DFT results

Compound  Symmetry  Case  Functional  Remark  Result
orthorhombic calcium copper silicide (CaCu2Si)  Cmcm  -  r2SCAN  -  occupation n_3d per Cu atom 9.7; Cu 3d-band center vs. E_F (occupied states) -3.52 eV; occupation n_3p per Si atom 3.8; Si 3p-band center vs. E_F (occupied states) -3.39 eV
P63/mmc Mg(10-10) on Pmc21 AlGaN2(110) [wurtzite (10-10)], fit 2  -  -  r2SCAN+rVV10  -  shortest nearest-neighbour distance across the interface 2.01 Å; interface dipole potential step ΔV -0.667 eV
monoclinic Rh-Ir compound RhIr  C2/m  -  r2SCAN  -  EFG tensor eigenvalue V_zz for Rh -0.90 ×10²¹ V/m²
tetragonal lanthanum antimonide (La2Sb)  I4/mmm  (110) facet, terminated by a half-occupied layer of La, with LaSb beneath  r2SCAN+rVV10  -  shift of the outer La atoms toward the vacuum, relative to the slab midplane -0.15 Å
monoclinic Tl6AtBr5  C2/m  -  r2SCAN+rVV10 shifted to the HSE06 gap  -  n (λ = 589 nm, E at 38° to a) 2.45; principal refractive index at 589 nm (axis inclined 18° to c) 2.46; b-axis refractive index at 589 nm 2.47
rhombohedral sodium niobium nitride (NaNbN2)  R-3m  -  r2SCAN  -  ρ 4.98 g/cc; energy above the convex hull of competing phases 14 meV per atom
tetragonal Ag-Cu compound AgCu6  I4/mmm  zinc incorporated on the silver sublattice (Zn_Ag), 1 out of 5  r2SCAN  -  lattice parameter a 2.614 Å; cell length c 25.00 Å; average distance from the dopant site to its 12 nearest neighbors 2.658 Å; relative variation of the volume per atom -0.980 %
Lu2IrNi3  R-3m  -  PET-OMat-S (machine-learned potential)  without LO-TO splitting  top zone-centre optical mode 281 cm⁻¹
cubic Mg-Ti-Rh-Al compound MgTiRhAl  F-43m  600 K  r2SCAN  -  cubic anharmonic force as a percentage of the harmonic force at classical thermal displacements 17; 4ph percentage of the scattering rate of heat-carrying modes 7; coherences' conductivity κ_C as a percentage of total lattice thermal conductivity 5
cubic TlRa2SbO6  Fm-3m  -  r2SCAN  -  E_f -2.04 eV/atom
tetragonal strontium magnesium indium silicide (SrMg2InSi)  I4mm  -  r2SCAN  -  shortest In–Si distance 2.66 Å; shortest Mg–Si distance 2.76 Å; shortest Sr–Si distance 3.46 Å
tetragonal Ba2Zr6PCl17  I4/m  -  r2SCAN+rVV10  -  ab-plane effective electron mass 18 m₀; electron mass parallel to the c-axis 36 m₀
trigonal lithium samarium copper phosphide (LiSmCu2P2)  P-3m1  neutral missing lithium atom (V_Li), Li-rich limit  r2SCAN  -  E_f (unrelaxed) 1.19 eV; change in total magnetic moment excluding 4f moments 0.0 Bohr magnetons
orthorhombic Ti-Fe-Mo compound TiFeMo  Imma  -  PET-OMat-S (machine-learned potential)  -  arithmetic mean of the Voigt and Reuss shear moduli 58.15 GPa; VRH Young's modulus 157.6 GPa; isotropic Poisson ratio (VRH) 0.355; v_L (polycrystal) 5.859 km s⁻¹; shear sound speed (polycrystalline) 2.774 km s⁻¹; Debye characteristic temperature from elastic data 380.0 K
orthorhombic W-Au compound WAu3  Pmmn  uniaxial ε_[010] = +1.5%, ε_⊥ = 0  EAM (force field)  -  E_strain 2.363 meV per atom; uniaxial tensile stress (negative in compression) 2.806 GPa
orthorhombic Sr-Li-Pd compound SrLi2Pd  Cmcm  -  PBEsol  -  incompressibility 28 GPa